compound & symmetry & functional & conventional cell volume (Z = 1) [Å³] \\
\hline
NbSi$_4$C$_5$ & P3m1 & DFT-PBEsol & 110.5 \\